Calculated properties

According to DFT (r2SCAN), Ba2Cu5Si4 (space group C2/m) has an energy above hull of 56 meV/atom, a cohesive energy of 4.11 eV/atom, a states at Fermi level of 0.31 per eV per atom, an unenhanced Sommerfeld coefficient of 8.0 mJ/(mol K²) and a density of 5.42 g/cm³.
According to DFT (r2SCAN), MgAg2Au8 (space group C2/m) has an energy above hull of 2 meV/atom, a cohesive energy of 3.35 eV/atom, a states at Fermi level of 0.25 per eV per atom, an unenhanced Sommerfeld coefficient of 6.5 mJ/(mol K²), a density of 15.76 g/cm³ and a formation energy with spin-orbit coupling of -0.187 eV/atom.
According to DFT (r2SCAN), KSn4(PO4)3 (space group R3c) has a vibrational entropy (50 K) of 66 J/(mol K), a vibrational entropy (100 K) of 162 J/(mol K), a vibrational entropy (200 K) of 324 J/(mol K), a vibrational entropy (298 K) of 452 J/(mol K), a vibrational entropy (600 K) of 732 J/(mol K) and a vibrational entropy (1000 K) of 968 J/(mol K).
At the DFT (r2SCAN) level, Sc4CoRh2Zn (space group R-3m) shows an energy above hull of 43 meV/atom, a cohesive energy of 4.83 eV/atom, a states at Fermi level of 0.39 per eV per atom, an unenhanced Sommerfeld coefficient of 7.44 mJ/(mol K²) and a density of 6.30 g/cm³.
At the DFT (r2SCAN) level, Zr4Cr (space group I4/m) shows an energy above hull of 116 meV/atom, a cohesive energy of 5.13 eV/atom, a states at Fermi level of 1.23 per eV per atom, an unenhanced Sommerfeld coefficient of 14.50 mJ/(mol K²) and a density of 6.38 g/cm³.
According to r²SCAN, harmonic, at constant volume, LiCu2Mn5Te8 (space group P-4m2) has a harmonic heat capacity at 298 K by r2SCAN of 382 J/(mol K).
According to r²SCAN+rVV10, amorphous Mg16.5Al13.5Si8.7Na4.8O56.5 (remark: a learned potential made the glass) has a vibrational entropy at 300 K of 1.86 k_B per atom and a zero-point energy of 85.5 meV/atom.
According to r²SCAN, harmonic, at constant volume, RbPO3 (space group C2/c) has a harmonic heat capacity at 298 K by r2SCAN of 85.0 J/(mol K).
According to PBEsol+DMFT, NiCu(10-11) surface (space group R-3m) (thickness t = 4.3 Å) has an electronic heat capacity coefficient γ of 35.28 mJ/(mol K²).
According to PBEsol+DMFT, Co3NiAl4 (space group P3m1) has an electronic heat capacity coefficient γ of 52.304 mJ/(mol K²).
At the DFT (r2SCAN) level, Fe5RhPd4 (space group P4/mmm) shows an energy above hull of 46 meV/atom, a cohesive energy of 4.63 eV/atom, a states at Fermi level of 0.69 per eV per atom, an unenhanced Sommerfeld coefficient of 16.3 mJ/(mol K²) and a density of 9.80 g/cm³.
According to PBEsol+DMFT, Mg2Sc2Pd (space group I4/mmm) has an electronic heat capacity coefficient γ of 7.015 mJ/(mol K²).